Simulation summary

- spinel magnesium orthosilicate, missing Mg atom (v_Mg): r²SCAN with HSE06 band edges spectral width of the emission at room temperature (e⁻ capture, initial q = -1) 0.82 eV
- gallium vanadate (GaVO4) in C2/m, missing O atom (Va_O), atomic position 4i: 0.14, 0, 1.0: r²SCAN with HSE06 band edges emission FWHM at room temperature for hole capture in charge state +1 0.58 eV
- SrTiSiO5 in C2/c, N atom occupying an O lattice site (N_O), 8f site at (0.19, 0.43, 0.9): r²SCAN with HSE06 band edges (remark: further charges may be stable) spectral width of the emission at room temperature (e⁻ capture, initial q = 0) 0.77 eV
- CaGeSiO5 in C2/c, Li on Ca's site: r²SCAN with HSE06 band edges (remark: further charges may be stable) spectral width of the emission at room temperature (e⁻ capture, initial q = 0) 0.78 eV
- zinc molybdenum oxide (Zn3Mo2O9) in P2_1/m, Al atom occupying a Zn lattice site (Al_Zn), crystallographic site 2a located at 0, 0, 0: r²SCAN with HSE06 band edges (remark: further charges may be stable) emission FWHM at room temperature for hole capture in charge state 0 0.70 eV
- BeCdGe2P4 in I-4, Sb atom occupying a Ge lattice site (Sb_Ge), Wyckoff 2b, (x, y, z) = (0, 0, 0.5): r²SCAN with HSE06 band edges emission FWHM at room temperature for hole capture in charge state 0 0.29 eV
- Sr2Si2Se5 in P2_1/c, missing Se atom (v_Se), on the 4e position, fractional coordinates 0.09, 0.08, 0.94: r²SCAN+rVV10 with HSE06 band edges (remark: further charges may be stable) spectral width of the emission at room temperature (e⁻ capture, initial q = +2) 0.52 eV
- enstatite (magnesium metasilicate), P atom occupying a Si lattice site (P_Si), Wyckoff site 8c, atomic coordinates 0.05, 0.73, 0.66: r²SCAN with HSE06 band edges emission FWHM at room temperature for hole capture in charge state 0 1.18 eV